Computed values

[HSEsol] Ag₁₆In₁₆TeSe₁₆S₁₅ (space group P2): magnetic moment per formula unit = 0.00 μB
[r2SCAN+D4] Ag₂HgGeTe₄ (space group I4̄2m): total spin moment = 0.00 μB per formula unit
[r2SCAN meta-GGA] Ti5PtSb3 (space group P63/mcm): magnetic moment per formula unit = 0.00 μB
[r2SCAN+rVV10] Eu₂W₃O₁₂ (space group C2/c): magnetic moment per formula unit = 12.00 μB
[DFT (PBE)] Fe₄CoB₂Si (space group I4/mcm): magnetic moment = 7.05 μB/formula unit
[r2SCAN+rVV10] Ag₂BiTeI₃ (space group Amm2): total magnetic moment = 0.00 μB per formula unit
[HSE06+D3] LuSI (space group Pmmn): total spin moment = 0.00 μB per formula unit
[r2SCAN meta-GGA] ZrBe (space group Pm3̄m): net moment per formula unit = 0.00 μB
[r2SCAN meta-GGA] ZrTi₂Si (space group Cmcm): net moment = 0.00 μB/formula unit
[r2SCAN meta-GGA] ScTiCo₄Al₂ (space group P4/mmm) (remark: other calculations of this phase find no net moment): magnetic moment = 1.00 μB per formula unit
[r2SCAN+rVV10] Na₃Mo₂Br₉ (space group P6̄2m): total magnetic moment per formula unit = 0.00 μB
[DFT (PBEsol)] Ir2BiO6 (space group P-31m) (remark: not the ground state): total magnetic moment = 1.98 μB/formula unit
[r2SCAN meta-GGA] Ag₃VO₄ (space group Pmn2₁): total spin moment = 0.00 μB per formula unit
[DFT (PBE)] CsCl-type PdMn: magnetic moment = 0.00 μB/formula unit
[r2SCAN meta-GGA] Pd₄CuInGe (space group P4/mmm): magnetic moment = 0.00 μB per formula unit
[DFT (PBE)] NaGd₂CuS₄ (space group Cmcm): net magnetic moment = 0.00 μB per formula unit